First-principles data

Formula  Space group  Case  Functional  Remark  Result
GaSiPS  P3m1, No. 156  -  DFT-r2SCAN  signs depend on the cell's orientation  nonlinear optical coefficient d33 -10.4 pm/V; nonlinear optical coefficient d22 7.48 pm/V; nonlinear optical coefficient d31 3.52 pm/V
C6H4N4O2Zn  P212121, No. 19  -  r2SCAN+rVV10 shifted to the HSE06 gap  -  n_a(589 nm) 1.70; n_b(589 nm) 1.67; refractive index along the c axis at 589 nm 2.10
Ca4In3Ge  Pmm2, No. 25  -  DFT-r2SCAN  -  principal component of the electric field gradient at the germanium site -6.12 ×10²¹ V/m²; EFG asymmetry (Ge) 0.96; magnitude of the Ge quadrupole coupling constant 29.0 MHz; max. NQR freq. (Ge) 4.45 MHz
amorphous Ta2O5-La2O3 (molar ratio 62:38)  -  -  r2SCAN+rVV10  a learned potential made the glass; this method failed its lab check; its conductivities tend to be low  thermal conductivity (Allen-Feldman, 300 K) 0.685 W m-1 K-1; thermal diffusivity α at room temperature 0.308 mm²/s
CaIn2P2  R-3m, No. 166  -  r2SCAN+rVV10  -  stiffness matrix element C11 125 GPa; stiffness matrix element C12 30.1 GPa; stiffness matrix element C13 33.4 GPa; stiffness matrix element C33 116 GPa; stiffness matrix element C44 34.5 GPa; stiffness matrix element C14 11.9 GPa
SrLaRhTiO6  P21, No. 4  gap: HSE06, wavelength: 193, period: 100, width: 30, height: 150  Meep, on r2SCAN with the gap of HSE06  -  WGP extinction ratio at 193 nm 36.3 dB; wire-grid transmission for the passed polarisation at 193 nm 23 %
Sr2NI(0001) on top of In2Ge2O7(110)  -  -  r2SCAN+rVV10 with HSE06 band edges  -  valence band offset of the film with respect to the substrate 1.77 eV; conduction band offset of the film with respect to the substrate 0.695 eV
La3Nb2N5Se2  I4/mmm, No. 139  -  DFT-r2SCAN  -  hull distance 0.0 meV atom⁻¹; cohesive energy 6.19 eV per atom; volumetric mass density 6.76 g/cm³
Ca3TiNb3N8  R-3m  -  DFT-r2SCAN  -  average QTAIM atomic volume of Ca 11.6 Å^3; average QTAIM atomic volume of Ti 7.4 Å^3; average QTAIM atomic volume of Nb 10.1 Å^3; average QTAIM atomic volume of N 14.4 Å^3
Ti3NbPd  C2/m, No. 12  -  DFT-r2SCAN  -  dip position in the reflection spectrum 420 nm; reflectivity at the dip 50 %
Ba(AsF6)2  P1, No. 1  Ge_As defect, site at 0.9 0.67 0.74, multiplicity 1, Wyckoff letter a  r2SCAN+rVV10 with HSE06 band edges  further charges may be stable  number of unpaired electrons per defect of charge +1 0.00; number of unpaired electrons per defect of charge 0 1; number of unpaired electrons per defect of charge -1 0.00
C6H16N2O6  P21, No. 4  -  r2SCAN+rVV10  -  stiffness matrix element C44 6.7 GPa; stiffness matrix element C55 5.5 GPa; stiffness matrix element C66 16.2 GPa; stiffness matrix element C15 -1.1 GPa; stiffness matrix element C25 -1.5 GPa; stiffness matrix element C35 -1.1 GPa